First-principles data

Within DFT (r2SCAN), Al1 In2 N3 (space group Cmc21) (at a temperature of 300 K) is found to have a lattice thermal conductivity (a) of 45 W/(m K), a lattice thermal conductivity (b) of 51 W/(m K) and a lattice thermal conductivity (c) of 53 W/(m K).

Ag1 Nd3 Se7 Si1 (space group P63) (at a temperature of 600 K) was studied in r²SCAN+rVV10, where its lattice thermal conductivity equals 0.91 W/(m K), its isotopically pure lattice thermal conductivity equals 0.92 W/(m K), its lattice thermal conductivity in 100 nm grains equals 0.80 W/(m K), its lattice thermal diffusivity equals 0.55 mm²/s, its isochoric heat capacity equals 1.65 MJ/(m³ K) and its heat capacity weighted anharmonic linewidth percent of frequency equals 3.5.

Ba3 Fe2 O6 (space group I4/mmm) (at a temperature of 600 K) was studied in r²SCAN+U, where its lattice thermal conductivity equals 2.7 W/(m K), its isotopically pure lattice thermal conductivity equals 2.7 W/(m K), its lattice thermal conductivity in 100 nm grains equals 2.2 W/(m K), its lattice thermal diffusivity equals 1.1 mm²/s, its isochoric heat capacity equals 2.54 MJ/(m³ K) and its heat capacity weighted anharmonic linewidth percent of frequency equals 7.1.

Within DFT (r2SCAN), Ba3Ga(BO3)3 (space group R-3) (at 600 K) is found to have a lattice thermal conductivity of 1.7 W/(m K), an isotopically pure lattice thermal conductivity of 1.7 W/(m K), a lattice thermal conductivity in 100 nm grains of 1.4 W/(m K), a lattice thermal diffusivity of 0.61 mm²/s, an isochoric heat capacity of 2.74 MJ/(m³ K) and a heat capacity weighted anharmonic linewidth percent of frequency of 4.7.

Cr1 O4 W1 (space group Cmmm) (at a temperature of 300 K) was studied in r²SCAN+U, where its lattice thermal conductivity (a) equals 30 W/(m K), its lattice thermal conductivity (b) equals 28 W/(m K) and its lattice thermal conductivity (c) equals 61 W/(m K).

Within DFT (r2SCAN), Na5OsO6 (space group C2/m) (at 300 K) is found to have a lattice thermal conductivity (a) of 2.6 W/(m K), a lattice thermal conductivity (b) of 2.7 W/(m K) and a lattice thermal conductivity (c) of 2.6 W/(m K).

Mn1 O6 Sb1 Zn2 (space group P1) (at a temperature of 300 K) was studied in r²SCAN+U, where its lattice thermal conductivity equals 5.7 W/(m K), its isotopically pure lattice thermal conductivity equals 5.8 W/(m K), its lattice thermal conductivity in 100 nm grains equals 3.7 W/(m K), its lattice thermal diffusivity equals 1.9 mm²/s, its isochoric heat capacity equals 2.98 MJ/(m³ K) and its heat capacity weighted anharmonic linewidth percent of frequency equals 2.5.

Within DFT (r2SCAN), Sc2 Se3 (space group C2/m) (at a temperature of 600 K) is found to have a lattice thermal conductivity (a) of 2.4 W/(m K), a lattice thermal conductivity (b) of 2.3 W/(m K) and a lattice thermal conductivity (c) of 2.0 W/(m K).

Within DFT (r2SCAN), Bi1 O4 Te1 (space group C2) (at a temperature of 600 K) is found to have a lattice thermal conductivity of 0.93 W/(m K), an isotopically pure lattice thermal conductivity of 0.93 W/(m K), a lattice thermal conductivity in 100 nm grains of 0.92 W/(m K), a lattice thermal diffusivity of 0.34 mm²/s, an isochoric heat capacity of 2.77 MJ/(m³ K) and a heat capacity weighted anharmonic linewidth percent of frequency of 7.8.

Within DFT (r2SCAN), NaErGeO4 (space group Pnma) (at 600 K) is found to have a lattice thermal conductivity (a) of 2.1 W/(m K), a lattice thermal conductivity (b) of 3.1 W/(m K) and a lattice thermal conductivity (c) of 2.3 W/(m K).

Within DFT (r2SCAN), Ag1 Au1 S4 (space group P2/c) (at a temperature of 300 K) is found to have a lattice thermal conductivity of 2.1 W/(m K), an isotopically pure lattice thermal conductivity of 2.1 W/(m K), a lattice thermal conductivity in 100 nm grains of 1.3 W/(m K), a lattice thermal diffusivity of 1.2 mm²/s, an isochoric heat capacity of 1.79 MJ/(m³ K) and a heat capacity weighted anharmonic linewidth percent of frequency of 2.9.

Within DFT (r2SCAN), MnP-type PtGe (at a temperature of 600 K) (remark: metallic, and in good metals electrons carry most of the heat; by r2SCAN, their part is 33 W/(m K) at 300 K; the lattice part leaves out scattering by electrons, so may be too high) is found to have a lattice thermal conductivity (a) of 0.95 W/(m K), a lattice thermal conductivity (b) of 1.4 W/(m K) and a lattice thermal conductivity (c) of 1.2 W/(m K).